Computed values

Formula  Symmetry  Functional  N(E_F) [per eV per atom]
Zr6PtAl2  P-62m, hexagonal  r2SCAN  0.97
BaMg3In3  Pmmn  r2SCAN  0.35
La6BiAs5  C2/m, monoclinic  r²SCAN+rVV10  0.037
CaNi4Ga  Cmmm  r2SCAN  0.66
Sr6CaH12  R-3  r2SCAN  0.22
ScZrCo  Cm  r2SCAN  0.74
MgIrPtAl  F-43m, cubic  r2SCAN  0.34
Y2ScIn  P4/mmm, tetragonal  r2SCAN  0.78
ScNi12  I4/mmm  r2SCAN  1.40
SrSbAs  P21/m, monoclinic  r²SCAN+rVV10  0.27
Pt2Zn  I4/mmm, tetragonal  r2SCAN  0.37
Cu12AuGa3  P4/mmm, tetragonal  r2SCAN  0.27
Y2Zn3Sn3  Pmmm  r2SCAN  0.38
Ti3Fe2Rh  P4/mmm  r2SCAN  0.44
MgInAl  C2/m  r2SCAN  0.41
ScRuAl  I4mm, tetragonal  r2SCAN  0.048